| Compound | Theory | Remark | Result |
|---|---|---|---|
| amorphous Ta90Nb10 oxide | r2SCAN with HSE06's shift | a learned potential made the glass | theoretical E<sub>Tauc</sub> 4.513 eV; n at 633 nm 2.101 |
| melt-quenched amorphous Sb<sub>27</sub>Ge<sub>5</sub>Te<sub>56</sub>S<sub>12</sub> | r2SCAN with HSE06's shift | a learned potential made the glass; this method failed a lab check: Tauc gap, between like materials | theoretical E<sub>Tauc</sub> 0.770 eV |
| melt-quenched amorphous 75.7HfO<sub>2</sub>-13La<sub>2</sub>O<sub>3</sub>-11.3BaO (mol%) | r2SCAN with HSE06's shift | a learned potential made the glass | theoretical E<sub>Tauc</sub> 5.574 eV; n at 633 nm 2.015 |
| melt-quenched amorphous Ge<sub>29</sub>As<sub>5</sub>Se<sub>66</sub> | r2SCAN with HSE06's shift | a learned potential made the glass; this method failed a lab check: Tauc gap, between like materials | theoretical E<sub>Tauc</sub> 1.62 eV |
| amorphous Al57Si26B10Y7 oxide | r2SCAN with HSE06's shift | a learned potential made the glass | theoretical E<sub>Tauc</sub> 6.355 eV; n at 633 nm 1.615 |
| melt-quenched amorphous 9.3Nb<sub>2</sub>O<sub>5</sub>-13.1TiO<sub>2</sub>-77.6TeO<sub>2</sub> (mol%) | r2SCAN with HSE06's shift | a learned potential made the glass | theoretical E<sub>Tauc</sub> 3.59 eV; n at 633 nm 2.209 |
| melt-quenched amorphous 43.9Ta<sub>2</sub>O<sub>5</sub>-56.1TiO<sub>2</sub> (mol%) | r2SCAN with HSE06's shift | a learned potential made the glass | theoretical E<sub>Tauc</sub> 4.30 eV; n at 633 nm 2.204 |
| melt-quenched amorphous 82.6HfO<sub>2</sub>-5.4Ta<sub>2</sub>O<sub>5</sub>-8.7TiO<sub>2</sub>-3.3Nb<sub>2</sub>O<sub>5</sub> (mol%) | r2SCAN with HSE06's shift | a learned potential made the glass | theoretical E<sub>Tauc</sub> 4.416 eV; n at 633 nm 2.119 |